Computed values

r2SCAN run on Sc3Ru3Sn2Si [P-62m, #189] finished: occupation n_3d per Sc atom = 1.9, Sc 3d-band center vs. E_F (occupied states) = -2.32 eV, occupation n_4d per Ru atom = 7.5, Ru 4d-band center vs. E_F (occupied states) = -2.49 eV, occupation n_5s per Sn atom = 1.3, Sn 5s-band center vs. E_F (occupied states) = -8.19 eV